{"compound": "Zn3CaRb2F12", "space_group": "R-3m", "method": "DFT-r2SCAN", "quadrupole coupling size (Ca) [MHz]": 4.70, "highest NQR line (Ca) [MHz]": 1.01, "field gradient Vzz (Zn) [×10²¹ V/m²]": 1.08, "field gradient's asymmetry (Zn)": 0.96, "quadrupole coupling size (Zn) [MHz]": 3.20, "highest NQR line (Zn) [MHz]": 0.851}